DFT results

| crystal | space group | functional | magnetic moment [μB/formula unit] |
|---|---|---|---|
| Sc9In2Ga | P4/mmm | r2SCAN meta-GGA | 5.68 |
| RbNaTe | P4/nmm | r²SCAN+rVV10 | 0.00 |
| BaAg5 | P6/mmm | r2SCAN meta-GGA | 0.00 |
| Rh4Ni5 | I4/mmm | rMS-RPBEl | 5.92 |